Compound  Symmetry  Case  Functional  Remark  Result
rhombohedral Cd2Hg2STe3  R3m, No. 160  (11-20) surface plane, film thickness 4.5 Å  HSE06  -  CBM depth below vacuum 3.49 eV
orthorhombic CsGdMnSe3  Cmcm, No. 63  temp. 300 K  r2SCAN+rVV10  -  lattice thermal conductivity κL in the a direction 2.4 W/m·K; b-axis lattice thermal conductivity 0.69 W/m·K; c-axis phonon thermal conductivity kph 1.4 W/m·K
tetragonal La2MgSnN  P4/mmm, No. 123  -  r2SCAN  -  main component Vzz of the EFG tensor at La -22.7 ×10²¹ V/m²; ηQ(La) 0.09; magnitude of the La quadrupole coupling constant 113 MHz; highest-frequency La NQR line 24.3 MHz; main component Vzz of the EFG tensor at Mg -2.82 ×10²¹ V/m²; ηQ(Mg) 0.00
rhombohedral Ta2AsP  R3m, No. 160  -  PBEsol  -  enthalpy of formation -0.51 eV atom⁻¹
beta-K2SO4-type cesium tetrachlorozincate  -  -  r2SCAN+rVV10  -  elastic constant C11 31.7 GPa; elastic constant C12 11.1 GPa; elastic constant C13 10.5 GPa; elastic constant C22 30.0 GPa; elastic constant C23 8.9 GPa; elastic constant C33 26.4 GPa
orthorhombic CuRhSiS4  Imma, No. 74  -  r2SCAN shifted to the HSE06 gap  -  a-axis refractive index at 589 nm 4.01; refractive index along the b axis at 589 nm 3.86; index of refraction for c-polarized light (589 nm) 3.65
Pnma Ca3SiO(110) on P21/c Ag2SiS3(10-1)  -  -  r2SCAN+rVV10 with HSE06 band edges  -  valence band offset of Ca3SiO with respect to Ag2SiS3 2.90 eV; conduction band offset of Ca3SiO with respect to Ag2SiS3 0.950 eV
trigonal In2AlP3  P-3m1, No. 164  (0001) in-plane biaxial strain of -2%  r2SCAN  -  volume 18.7 Å³/atom
hexagonal Y3PdCu2Al3  P-62m, No. 189  -  r2SCAN  -  main component Vzz of the EFG tensor at Cu 3.85 ×10²¹ V/m²; ηQ(Cu) 0.00; magnitude of the Cu quadrupole coupling constant 20.5 MHz; highest-frequency Cu NQR line 10.2 MHz; main component Vzz of the EFG tensor at Al -1.01 ×10²¹ V/m²; ηQ(Al) 0.08
La2PtGa2  C2/m  -  r2SCAN  -  lanthanum 5d density of states at the Fermi energy per eV per lanthanum atom 0.76; lanthanum 4f density of states at the Fermi energy per eV per lanthanum atom 0.10; platinum 5d density of states at the Fermi energy per eV per platinum atom 0.23; gallium 4s density of states at the Fermi energy per eV per gallium atom 0.027; gallium 4p density of states at the Fermi energy per eV per gallium atom 0.67
Zr3MnRh2  P4/mmm  -  r2SCAN  -  main component Vzz of the EFG tensor at Mn 1.70 ×10²¹ V/m²; ηQ(Mn) 0.00; magnitude of the Mn quadrupole coupling constant 13.5 MHz; highest-frequency Mn NQR line 4.06 MHz; main component Vzz of the EFG tensor at Rh -3.08 ×10²¹ V/m²; ηQ(Rh) 0.00
trigonal Fe3Pt2Ni  P3m1, No. 156  -  LDA  -  density of states N(E) averaged over approximately EF ± 0.2 eV 1.067 states/eV per atom; spin polarisation of the electronic states near the Fermi level -63.94 %; largest on-site spin moment 2.857 Bohr magnetons
tetragonal ScIn4N5  I4/m, No. 87  -  HSE06  -  lowest zone-center optical phonon frequency (negative if imaginary) 142.0 cm-1
trigonal SrCd2Sb2  P-3m1, No. 164  -  rVV10  -  enthalpy of formation -0.49 eV atom⁻¹
tetragonal ZnIn2SnAs4  I-42m, No. 121  -  r2SCAN with spin–orbit coupling  The undoped crystal's own electrons and holes change the coefficient by 10 μV/K or more up to 10¹⁸ per cm³ at 300 K, up to 10¹⁹ at 600 K and up to 10¹⁹ at 900 K, and the second set's often at heavier doping and lower temperature too. Those values, of which some even have their sign reversed, hang on the gap, and on giving electrons and holes the same relaxation time. r2SCAN usually makes a gap too narrow. HSE06 gives these bands a gap of 0.49 eV  thermoelectric power of the undoped crystal parallel to the a axis at room temperature -194 μV/K; thermoelectric power of the undoped crystal parallel to the a axis at 600 K -114 μV/K; thermoelectric power of the undoped crystal parallel to the a axis at 900 K -87 μV/K; Seebeck tensor component Scc at room temperature without doping -190 μV/K; Seebeck tensor component Scc at 600 K without doping -110 μV/K; Seebeck tensor component Scc at 900 K without doping -83 μV/K
hexagonal FeHg2Al3Ga3  P-62m, No. 189  -  r2SCAN  doubtful  volume 17.4 Å³/atom
orthorhombic K7TaAs4  Pmn21, No. 31  -  r2SCAN+rVV10 shifted to the HSE06 gap  -  a-axis refractive index at 589 nm 3.50; refractive index along the b axis at 589 nm 3.40; index of refraction for c-polarized light (589 nm) 3.41
cubic Mg6SnO8  Fm-3m, No. 225  (001) in-plane biaxial strain of +1.5%  HSE06  -  theoretical smallest valence-to-conduction band gap at the same k-point 5.398 eV; energy difference ΔE with respect to the unstrained lattice 3.458 meV per atom; mean in-plane stress σ∥ (positive = tensile) 3.580 GPa
tetragonal Pd6NiBi  P4/mmm, No. 123  [001] axis strained uniaxially by -2%  PBEsol+DMFT  -  maximum PM-phase persistent d-shell moment 0.792 Bohr magnetons; largest unscreened (instantaneous) d-shell local moment 1.048 Bohr magnetons
monoclinic Na4Ni3MnO8  C2/m, No. 12  -  r2SCAN+U  -  main component Vzz of the EFG tensor at Mn -2.09 ×10²¹ V/m²; ηQ(Mn) 0.35; magnitude of the Mn quadrupole coupling constant 16.6 MHz; highest-frequency Mn NQR line 4.88 MHz
lanthanum fluorosulfide (001) (P4/nmm)/silicon (100) (Fd-3m) interface, lattice match 4  -  -  r2SCAN+rVV10  -  shortest interatomic distance across the interface 2.26 Å; interface dipole potential -0.0771 eV
tetragonal Ba3Y2O6  I4/mmm, No. 139  substitutional magnesium impurity at the yttrium site (Mg_Y)  r2SCAN with HSE06 band edges  -  (0/−) acceptor level above the valence band 0.91 eV; (0/−) acceptor level below the conduction band 3.08 eV
Ba2CaSnS4  P2/m  -  r2SCAN with spin–orbit coupling  -  intrinsic carrier density at 900 K 4.3e+15 per cm³
TeO2  C2/c  Sb on Te's site  r2SCAN+rVV10 with HSE06 band edges  -  number of unpaired spins in charge state +1 0.00; number of unpaired spins in charge state 0 1; number of unpaired spins in charge state -1 0.00